DFT results

SrZn₇Al₅ (Imm2, #44); r2SCAN; interband contribution to ε_2 at 3 eV: 14; interband contribution to ε_2 at 5 eV: 2.8
SrCaSb4 (P-1), +1% biaxial strain in the (001) plane, other dimensions held; PET-OMat-S (machine-learned potential) (remark: without LO-TO splitting); top zone-centre optical mode: 151 cm-1
Cu₆VWSe₈ (F4̄3m, #216); r2SCAN shifted to the HSE06 gap; direct absorption coefficient at 589 nm: 1.1 per μm; photovoltaic efficiency limit of a 0.5 μm film from direct optical transitions: 27.1 %
NiZn7 (Fm-3m), -2.4% biaxial strain in the (111) plane; r2SCAN; lattice parameter a: 7.446 Å; calculated density: 8.317 g/cm3; mean distance to the closest neighbouring atom: 2.593 Å; minimum first-shell distance around Ni: 2.593 Å; longest Ni bond length in the first coordination shell: 2.672 Å; strain component in the direction normal to (111): 2.012 %
Ba₃SrCu₄O₈ (Cm, #8), biaxial ε_∥ = +1%, (010) plane; PBEsol; volume per atom: 15.9 Å³/atom
TiMo₃N₄ (P3m1, #156); SevenNet-l3i5 (machine-learned potential); bulk modulus B_0: 291 GPa
ZrPtCuSi₂ (I4̄m2, #119); r2SCAN; DOS at E_F with SOC: 0.24 per eV per atom; cohesive energy E_c including the spin-orbit interaction: 5.56 eV atom⁻¹
Bi₈Te₃ (R3̄m, #166); r2SCAN+rVV10; magnetization M: 0.00 μB per atom
Y2Au5Al8Si2 (Cmmm); r2SCAN; EFG V_zz (Y): 2.29 ×10²¹ V/m²; η of the EFG at Y: 0.42; EFG V_zz (Si): 2.73 ×10²¹ V/m²
YFeAl₂ (Cmcm, #63); r2SCAN; local magnetic moment on Y: -0.09 Bohr magnetons; local magnetic moment on Fe: 2.36 Bohr magnetons; local magnetic moment on Al: -0.03 Bohr magnetons
YMnTe3 (P21/m), at 300 K; r2SCAN+rVV10 (remark: metallic, and in good metals electrons carry most of the heat; the lattice part leaves out scattering by electrons, so may be too high); lattice contribution to the thermal conductivity parallel to a: 0.99 W/mK; lattice thermal conductivity κ_l in the b direction: 1.8 W/mK; lattice thermal conductivity along the c axis: 1.5 W/mK
Y₃Pt₇Au₂ (R3̄m, #166); r2SCAN; yttrium 4d occupation number per atom: 2.0; occupied Y 4d band center relative to the Fermi level: -3.19 eV; platinum 5d occupation number per atom: 9.0; occupied Pt 5d band center relative to the Fermi level: -3.46 eV; gold 5d occupation number per atom: 9.6; occupied Au 5d band center relative to the Fermi level: -4.88 eV
TbHoCl₃ (C2/m, #12); r2SCAN+rVV10 shifted to the HSE06 gap; long-wavelength refractive index: 2.69; electronic dielectric constant: 7.21; n(589 nm): 2.75; Δn (long-wavelength limit): 0.205; birefringence at 589 nm: 1.939; absorption threshold for vertical transitions at α = 1 μm⁻¹: 1.40 eV
Y8CP3Te4 (R-3m); r2SCAN+rVV10; unscreened intraband plasma energy: 3.19 eV; smallest principal Drude plasma energy ħω_p: 2.22 eV; position of the lowest plasmon resonance: 16.21 eV; percentage of solar radiation absorbed by an opaque slab: 65 %; visible transmittance T_vis at a film thickness of 10 nm: 47 %; width of the hyperbolic region: 0.23 eV
Gd₃ScO (Pm3̄m, #221), at 1.5 GPa; HSE06 (remark: not the ground state); volume per atom: 24.2 Å³/atom
SrCa5W2O12 (R3); HSE06; calculated density: 5.22 g/cm3; energy above the lowest-energy combination of other phases: 41 meV atom⁻¹
VCuGaAl (Pmmm, #47); r2SCAN; volume per atom: 13.3 Å³/atom
TlIrF₆ (R3̄, #148); r2SCAN; minimum iridium–fluorine bond distance d_min: 1.89 Å; minimum thallium–fluorine bond distance d_min: 2.94 Å
KLaTiO4 (P4/nmm); r2SCAN; K/G: 2.10; speed of longitudinal sound waves: 5.89 km/s; v_t: 3.18 km/s; average sound velocity: 3.55 km/s; Debye temperature: 436 K; theoretical minimum κ_L: 1.2 W/mK
NbPt₂ (Immm, #71); r2SCAN; T_c (μ* = 0.10): 1.0 K; T_c (μ* = 0.16): 0.18 K
Sc12Cu5In (Immm); r2SCAN; bulk modulus B_0: 75 GPa
cubic InN, P at the N position (P_{N}), substituted fraction x = 1/16; HSE06 (remark: doubtful: it includes the strain energy of another functional's geometry); substitution energy: 0.26 eV
amorphous Si56B20La14Y10 oxide; r2SCAN+rVV10 (remark: a learned potential made the glass); mass density (ρ): 3.277 g/cm3; elastic modulus: 65.507 GPa; ⟨CN_cation⟩: 4.493; average bond distance: 1.884 Å; E_form: -3.102 eV atom⁻¹
CdB (R3̄m, #166); HSE06; DOS near E_F (about ±0.2 eV): 0.204 states/eV per atom; Fermi velocity averaged over the Fermi surface: 10.37 10⁵ m/s